Computed values

r2SCAN gives MnMgBiO6 (space group P-1, #2) a mean phonon frequency of 362 1/cm, a first-moment Debye temperature of 695 K, a max. phononic bandgap width of 0 1/cm, a zero-point energy of 67.3 meV/atom and a specific isochoric heat capacity cv at T = 298 K of 0.445 J g⁻¹ K⁻¹.

HSE12s gives a neutral aluminum-on-iron antisite defect (Al_Fe) in Al3FeBa (space group Pm-3m, #221) (35-atom cell) a density of states N(E) averaged over approximately EF ± 0.4 eV of 0.254 states/eV per atom.

r2SCAN gives MnSrOS (space group Cmc21, #36) an average spin moment ms per Mn site including the moments it induces of 5 μ_B.

r2SCAN predicts that Pd12InGa3 (space group P4/mmm) has a perceptual lightness L* of 85, an a* value of -2, a CIE b* of 5 and a chroma in the CIE L*a*b* colour space of 6.